Computed values

Compound, Symmetry, Case, Theory, Result
InGaP2(100) [P-4m2] [zincblende (110)]/CsCl(110) [Pm-3m] interface, -, -, r2SCAN+rVV10, work per unit area to separate the interface into two free surfaces 0.431 J m-2; smallest cross-interface atomic separation 3.03 angstrom; interface dipole potential 2.15 eV
ScHfRu2, P4/mmm, -, r2SCAN, nearest-neighbour Hf–Ru distance 2.76 angstrom; nearest-neighbour Sc–Ru distance 2.80 angstrom
Ruddlesden–Popper SRO327, I4/mmm, -, r2SCAN, nearest-neighbour Ru–O distance 1.97 angstrom; nearest-neighbour Sr–O distance 2.44 angstrom
CoNi3Al4, Pmmm, -1% biaxial strain in the (100) plane, r2SCAN, "near-Fermi-level density of states (DOS, window half-width ≈ 0.2 eV) 0.491 states/eV per atom; energy relative to the unstrained structure 1.597 meV atom⁻¹; average in-plane stress (tensile positive) -1.703 GPa"